Computed values

Q: What does MACE-MPA-0 (machine-learned potential) give for ordered Mg0.5Zn0.5S0.875Se0.125 (P3m1)?
A: The modulus of rigidity (Hill average) is 22.43 GPa, the isotropic Young's modulus in the Voigt–Reuss–Hill (VRH) scheme is 59.81 GPa, the elastic tensor component C11 is 93.53 GPa, the elastic tensor component C12 is 46.44 GPa, the elastic tensor component C13 is 37.87 GPa and the elastic tensor component C33 is 107.9 GPa.

Task: estimate the PET-OMat-S (machine-learned potential) result for Nb4Al2CN (P-31m).
Answer: modulus of rigidity (Hill average) 92.78 GPa, isotropic Young's modulus in the Voigt–Reuss–Hill (VRH) scheme 234.5 GPa, elastic tensor component C11 260.4 GPa, elastic tensor component C12 77.28 GPa, elastic tensor component C13 139.7 GPa and elastic tensor component C33 273.3 GPa